Simulation summary

YMg8Cu4 (space group I4/mmm)
functional: r2SCAN+rVV10
unit cell volume (26 atoms): 474.0 Å³

AlO7P2Tl (space group #14)
functional: r2SCAN
unit cell volume: 563.2 Å³
number of formula units Z: 4

TiSSe (space group P3m1)
functional: PBE+D3(BJ)
unit cell volume: 57.96 Å³
number of formula units Z: 1
volume per atom: 19.32 Å³

cubic barium titanate
functional: PBEsol
unit cell volume (Z = 1): 62.56 Å³
volume per atom: 12.51 Å³

PbSiP2 (space group I-42d)
functional: GAM
unit cell volume: 379.1 Å³
number of atoms in the cell: 16
volume per atom: 23.70 Å³

GaSbTeZn (space group #160)
functional: HSE06+D3
unit cell volume (hexagonal axes, Z = 3): 331.6 Å³
volume per atom: 27.63 Å³

Al2FePd (space group #123)
functional: HSE06
unit cell volume (4 atoms): 50.42 Å³
volume per atom: 12.60 Å³

gallium vanadate (space group #82)
functional: HSE06
unit cell volume: 249.4 Å³
number of atoms in the cell: 12